DFT results

Formula	Space group	Method	Result
Sc₇Zr₂N₆	P3̄1m	r2SCAN+rVV10	unit cell volume (Z = 1) 213.0 Å³
Sn₄P₃	R3̄m	DFT (PBE)	unit cell volume (hexagonal axes) 502.1 Å³; number of atoms in the cell 21; volume per atom 23.91 Å³
ScAgSe₂	P3m1	DFT (PBEsol)	unit cell volume (Z = 1) 91.73 Å³
K₄BiAsO₅	Amm2	DFT (PBE)	unit cell volume (22 atoms) 498.2 Å³
Ba-I	-	DFT (PBE)	unit cell volume 127.0 Å³; number of atoms in the cell 2
Ba₂ZrTiO₆	P4/mmm	SevenNet-0 (machine-learned potential)	unit cell volume (10 atoms) 142.5 Å³
MgCdO2	R-3m	LDA+U	unit cell volume (hexagonal axes) 129.9 Å³; number of formula units Z 3; volume per atom 10.83 Å³
CoPb₂	C2/m	DFT (PBEsol)	unit cell volume 257.3 Å³; number of formula units Z 4; volume per atom 21.45 Å³
W3GeSi5	Cm	DFT (PBE)	unit cell volume (18 atoms) 253.5 Å³
Mo₃Cr₅	P4/mmm	r2SCAN meta-GGA	unit cell volume (Z = 1) 104.0 Å³
LaNi2As2	P4/nmm	PET-OMat-S (machine-learned potential)	unit cell volume 172.3 Å³; number of formula units Z 2
Ca2HfSnO6	I4/m	DFT (PBEsol)	unit cell volume 253.1 Å³; number of atoms in the cell 20; volume per atom 12.65 Å³
RbBa₂O₆At	R3̄	HISS	unit cell volume (hexagonal axes) 544.8 Å³; number of formula units Z 3
VMoF₈	P2₁/c	r2SCAN+U+rVV10	unit cell volume 555.6 Å³; number of formula units Z 4
TlBa₂GdTe₄	Fmm2	r2SCAN+rVV10	unit cell volume 1255 Å³; number of formula units Z 4
Ca₅MgS₆	C2/m	r2SCAN meta-GGA	unit cell volume 534.4 Å³; number of formula units Z 2
quartz (SiO₂)	P3₁21	DFT (PBE)	unit cell volume 120.4 Å³; number of formula units Z 3; volume per atom 13.38 Å³
MnSbF₈	C2/c	r2SCAN+U+rVV10	unit cell volume 555.2 Å³; number of atoms in the cell 40; volume per atom 13.88 Å³
AgCu₂	Immm	MACE-MPA-0 (machine-learned potential)	unit cell volume 84.75 Å³; number of atoms in the cell 6
Ruddlesden–Popper Ca₃Mn₂O₇	Cmc2₁	r2SCAN+U	unit cell volume (48 atoms) 531.4 Å³; volume per atom 11.07 Å³
Cu₃GeN	Pm3̄m	WC	unit cell volume 62.15 Å³; number of formula units Z 1
beta-Li₃N	-	DFT (PBEsol)	unit cell volume (Z = 2) 67.42 Å³; volume per atom 8.428 Å³
CaHOBr	P6₃mc	SevenNet-l3i5 (machine-learned potential)	unit cell volume 143.2 Å³; number of formula units Z 2
Nb₂Ni₃P₄	R3̄m	r2SCAN+rVV10	unit cell volume (hexagonal axes) 769.5 Å³; number of formula units Z 6
PdZrTe₂	R3̄m	r2SCAN meta-GGA	unit cell volume (hexagonal axes) 296.8 Å³; number of atoms in the cell 12; volume per atom 24.73 Å³
Mg4NiCu	I422	HSE06 hybrid DFT	unit cell volume (Z = 2) 210.8 Å³
Sc2Al3AgSe8	Imm2	r2SCAN+D3(BJ)-ATM	unit cell volume 643.3 Å³; number of formula units Z 2
Cr3GeN	Cmcm	r2SCAN meta-GGA	unit cell volume 246.0 Å³; number of formula units Z 4
LuRu	Pm3̄m	DFT-LDA	unit cell volume 34.37 Å³; number of formula units Z 1; volume per atom 17.18 Å³
BaWON₂	P3m1	r2SCAN meta-GGA	unit cell volume (15 atoms) 204.1 Å³
Ta₄PtB₄	Pmmn	DFT (PBE)	unit cell volume 213.1 Å³; number of atoms in the cell 18; volume per atom 11.84 Å³
CGe₁₃	I4̄m2	PET-OMat-S (machine-learned potential)	unit cell volume 615.0 Å³; number of formula units Z 2